DFT results

largely disordered CuTi on amorphous ZrO2 with 4.5 O/nm² between them by DFT-r2SCAN (remark: a learned potential made the glass; this method failed its lab check) => effective work function 3.735 eV
largely disordered Y₃Nb on a-Al₂O₃, interfacial oxygen 2 nm⁻² by DFT-r2SCAN (remark: a learned potential made the glass; this method failed its lab check) => effective work function 3.268 eV
crystalline Mo₃Ir on a-HfO₂, interfacial oxygen 2 nm⁻² by DFT-r2SCAN (remark: a learned potential made the glass; this method failed its lab check) => effective work function 4.325 eV
largely disordered Zr3Ru on amorphous HfO2 with 7 O/nm² between them by DFT-r2SCAN (remark: a learned potential made the glass; this method failed its lab check) => effective work function 3.487 eV
crystalline NiW on a-HfSiO₄, interfacial oxygen 7 nm⁻² by DFT-r2SCAN (remark: a learned potential made the glass; this method failed its lab check) => effective work function 5.137 eV
CaW on a-ZrO₂ by DFT-r2SCAN (remark: a learned potential made the glass; this method failed a lab check: effective work function on HfO₂) => effective work function 3.56 eV
Cd₃Al on a-Al₂O₃ by DFT-r2SCAN (remark: a learned potential made the glass; this method failed a lab check: effective work function on HfO₂) => effective work function 3.748 eV
largely disordered AlCd on a-ZrO₂, interfacial oxygen 2 nm⁻² by DFT-r2SCAN (remark: a learned potential made the glass; this method failed its lab check) => effective work function 3.613 eV
Sc₃Ti on a-HfO₂ by DFT-r2SCAN (remark: a learned potential made the glass; this method failed a lab check: effective work function on HfO₂) => effective work function 3.30 eV
largely disordered RuSr on amorphous ZrO2 with 2 O/nm² between them by DFT-r2SCAN (remark: a learned potential made the glass; this method failed its lab check) => effective work function 3.573 eV
crystalline TaZrN2 on amorphous HfO2 with 7 O/nm² between them by DFT-r2SCAN (remark: a learned potential made the glass; this method failed its lab check) => effective work function 4.417 eV
crystalline NbC on amorphous Al2O3 with 2 O/nm² between them by DFT-r2SCAN (remark: a learned potential made the glass; this method failed its lab check) => effective work function 5.201 eV
crystalline Ag₃Mo on a-HfO₂ by DFT-r2SCAN (remark: a learned potential made the glass; this method failed its lab check) => effective work function 4.190 eV
BiMg on a-HfO₂ by DFT-r2SCAN (remark: a learned potential made the glass; this method failed a lab check: effective work function on HfO₂) => effective work function 3.404 eV
MgTi on a-HfO₂ by DFT-r2SCAN (remark: a learned potential made the glass; this method failed a lab check: effective work function on HfO₂) => effective work function 3.46 eV
Os3Pt on amorphous SiO2 by DFT-r2SCAN (remark: a learned potential made the glass) => effective work function 4.744 eV, work function of the separated electrode 5.037 eV, work per unit area to separate the interface without relaxation 0.553 J m⁻²
largely disordered Ni₃Pb on a-ZrO₂, interfacial oxygen 7 nm⁻² by DFT-r2SCAN (remark: a learned potential made the glass; this method failed its lab check) => effective work function 4.975 eV
BiW on a-HfO₂ by DFT-r2SCAN (remark: a learned potential made the glass; this method failed a lab check: effective work function on HfO₂) => effective work function 4.191 eV